GeTa2O6 [Cc], W on Ta's site, site 4a at 0.33 0.25 0.03 by DD-RSH-CAM => transition level above valence band (+1/0) 2.11 eV, transition level below conduction band (+1/0) 1.74 eV, transition level above valence band (0/-1) 2.72 eV, transition level below conduction band (0/-1) 1.13 eV
BaMg2Bi2 [P-3m1], Bi(i) by HSE06 (remark: further charges may be stable) => transition level above valence band (+3/+2) 0.17 eV, transition level below conduction band (+3/+2) 0.96 eV, transition level above valence band (+2/+1) 0.31 eV, transition level below conduction band (+2/+1) 0.81 eV, transition level above valence band (+1/0) 0.78 eV, transition level below conduction band (+1/0) 0.34 eV
Ca3Si8P14 [P21/c], Va(P), 4e (0.16, 0.55, 0.87) by HSE06 (remark: further charges may be stable) => transition level above valence band (+1/0) 0.75 eV, transition level below conduction band (+1/0) 0.78 eV, transition level above valence band (0/-1) 1.30 eV, transition level below conduction band (0/-1) 0.23 eV
Nb9O21(PO4) [I-4], C on O's site, site 8g at 0.05 0.12 -0.0 by DD-RSH-CAM (remark: further charges may be stable; By its imaginary polar vibration the perfect crystal would distort at 0 K, and these numbers are for the undistorted form) => transition level above valence band (+4/+1) 3.89 eV, transition level below conduction band (+4/+1) 0.90 eV, transition level above valence band (+1/-2) 4.02 eV, transition level below conduction band (+1/-2) 0.76 eV
beta-silicon nitride, P(Si)-P(Si) complex by PBE0 => transition level above valence band (+2/0) 3.27 eV, transition level above valence band (0/-2) 4.97 eV
barium zirconate (BaZrO3) [R-3c], vanadium incorporated on the Zr sublattice by HSE06 => transition level above valence band (+1/0) 1.86 eV, transition level below conduction band (+1/0) 2.84 eV, transition level above valence band (0/-1) 2.61 eV, transition level below conduction band (0/-1) 2.09 eV, transition level above valence band (-1/-2) 3.86 eV, transition level below conduction band (-1/-2) 0.85 eV
AgTaS3 [Cmcm], Ag(Ta) by HSE06 (remark: further charges may be stable) => transition level above valence band (0/-1) 0.02 eV, transition level below conduction band (0/-1) 0.36 eV, transition level above valence band (-1/-2) 0.09 eV, transition level below conduction band (-1/-2) 0.30 eV
CdS [P63mc], N on S's site, site 2b at 1/3 2/3 0.44 by HSE06 => transition level above valence band (+3/+2) 0.19 eV, transition level below conduction band (+3/+2) 2.00 eV, transition level above valence band (0/-1) 0.63 eV, transition level below conduction band (0/-1) 1.55 eV
PZT 50/50 (Pb2ZrTiO6) [I4mm], Va(O), Wyckoff site 2a, x = 0, y = 0, z = 0.45 by HSE06 (remark: further charges may be stable) => transition level above valence band (+2/0) 2.92 eV, transition level below conduction band (+2/0) 0.52 eV
Mg3MoN4 [Pmn21], Dy(Mg), Wyckoff site 2a, x = 0, y = 0.16, z = 0 by r²SCAN with HSE06 band edges (remark: further charges may be stable; 4f levels left out) => transition level above valence band (+1/0) 3.14 eV, transition level below conduction band (+1/0) 1.12 eV
InAsS3 [Cmc21], Sn on In's site by HSE06 => transition level above valence band (+1/-1) 0.96 eV, transition level below conduction band (+1/-1) 0.53 eV
brannerite-type zinc metavanadate, vanadium self-interstitial by HSE06 (remark: further charges may be stable) => transition level above valence band (+5/+4) 1.45 eV, transition level below conduction band (+5/+4) 2.54 eV, transition level above valence band (+4/+2) 1.77 eV, transition level below conduction band (+4/+2) 2.22 eV, transition level above valence band (+2/+1) 3.31 eV, transition level below conduction band (+2/+1) 0.67 eV